First-principles data

When the NbMoN$_2$(11-20) surface (P6$_3$/mmc, no. 194) (4.3 Å thick) is calculated with LDA (remark: doubtful: it includes the strain energy of another functional's geometry), the surface energy γ is 3.24 J m⁻².

We ran r2SCAN on the La$_3$Au$_3$Sb$_4$(110) surface (I-43d, no. 220) (remark: may be polar) and found that its surface energy γ is 0.96 J m⁻².

When the germanium disulfide-II(112) surface is calculated with r²SCAN+rVV10, the surface energy γ is 0.59 J m⁻².

When the Ti$_4$VNi$_2$Cu(210) surface (P4/mmm, no. 123) is calculated with r2SCAN, the surface energy γ is 2.12 J m⁻².

We ran r2SCAN on the Ti$_3$Ru$_4$Si(211) surface (Im-3m, no. 229) and found that its surface energy γ is 2.92 J m⁻².

We ran r2SCAN on the Sc$_4$OsPt$_3$(110) surface (P4/mmm, no. 123) and found that its surface energy γ is 1.63 J m⁻².

We ran r2SCAN on the LiMo$_3$O$_2$N$_2$(001) surface (P2$_1$/m, no. 11) and found that its surface energy γ is 6.05 J m⁻².

When the (100) surface of CdZnAs4 (F222) is calculated with r²SCAN+rVV10, the surface energy γ is 0.78 J m⁻².

When a (010)-oriented surface of barium nickel fluoride (BaNiF$_4$) (Cmc2$_1$, no. 36) (21.6 Å thick) is calculated with PBEsol+U (remark: doubtful: it includes the strain energy of another functional's geometry), the surface energy γ is 0.32 J m⁻².

We ran r2SCAN on the (10-2) surface of KTcO(AsO4) (C2/c) and found that its surface energy γ is 0.66 J m⁻².

We ran r²SCAN+rVV10 on the (001) surface of SnI2 (C2/m) (ending in half a plane of Sn over I) and found that its surface energy γ is 0.24 J m⁻².

When the Au$_7$ZnAl$_2$(001) surface (I4/mmm, no. 139) is calculated with r2SCAN, the surface energy γ is 0.89 J m⁻².

When the Ir$_2$Ge$_3$(10-11) surface (P6$_3$/mmc, no. 194) is calculated with r2SCAN, the surface energy γ is 1.29 J m⁻².

When the (001) surface of C6H7BrN2O3Pb (P21/c) (ending in H over 2 H (out of H2N), N (out of H2N), C and C) is calculated with r²SCAN+rVV10, the surface energy γ is 0.23 J m⁻².

We ran r2SCAN on the Cs$_4$VSe$_4$(100) surface (P4$_2$/nmc, no. 137) and found that its surface energy γ is 0.18 J m⁻².

When the (10-1) surface of Ca2GaRuO6 (P21/c) (ending in half a plane of O over half a plane of O and O) is calculated with r2SCAN, the surface energy γ is 1.43 J m⁻².